Hf₂CP (P6₃/mmc) / r²SCAN / Hf phonon band center 138 1/cm / C phonon band center 512 1/cm / P phonon band center 320 1/cm
B8 barium oxide / B1WC / theoretical VBM–CBM gap 3.7 eV [measured: BaO (NaCl structure, Fm-3m): band gap = 3.98 eV (2 K, direct, at X)]
Ge₃SiO₈ (Cmmm), temperature: 300 / Boltzmann equation in r2SCAN / lattice thermal conductivity (κ_xx + κ_yy + κ_zz)/3 at 300 K in r2SCAN 39.4 W/m·K / smallest eigenvalue of the κ_L tensor at 300 K (r2SCAN-BTE) 33.61 W/m·K / r2SCAN Boltzmann-transport lattice thermal conductivity anisotropy (highest/lowest direction) at 300 K 1.42 / r2SCAN BTE mode-averaged phonon linewidth normalized by frequency at 300 K 0.78 % / relative coherence contribution to the lattice thermal conductivity at 300 K (BTE, r2SCAN) 1.21 %
K₃YIn₂O₆ (C2/m) / r²SCAN / E above hull 23 meV/atom / cohesive energy 4.57 eV per atom / mass density 4.91 g/cc